Calculated properties

1. cubic V₃Co₉Si₄ in Pm3̄m, no. 221: PBEsol shear modulus G 54 GPa, Young's modulus (Y) 151 GPa
2. infinite-layer CaCuO₂: r2SCAN shear modulus G 75 GPa, Young's modulus (Y) 190 GPa
3. CuTi2BSe2 in P3m1: r2SCAN shear modulus G 53 GPa, Young's modulus (Y) 139 GPa
4. monoclinic Cd₂ScSbO₆ in P2₁/c, no. 14: r2SCAN shear modulus G 85 GPa, Young's modulus (Y) 220 GPa
5. orthorhombic Ho₃TaO₇ in C222₁, no. 20: r2SCAN shear modulus G 91.1 GPa, Young's modulus (Y) 229 GPa, Poisson coefficient 0.26, calculated density 9.09 g/cm3, bulk modulus under hydrostatic loading 151 GPa, elastic anisotropy (universal index) 0.32
6. orthorhombic Y₃SbS in Cmcm, no. 63: r2SCAN+rVV10 shear modulus G 41.5 GPa, Young's modulus (Y) 106 GPa, Poisson coefficient 0.27, calculated density 5.46 g/cm3, bulk modulus under hydrostatic loading 75.7 GPa, elastic anisotropy (universal index) 0.71
7. tetragonal NiGa₅ in I4/mcm, no. 140: r2SCAN shear modulus G 52 GPa, Young's modulus (Y) 130 GPa
8. Sc3InO in Pm-3m: r2SCAN shear modulus G 68 GPa, Young's modulus (Y) 168 GPa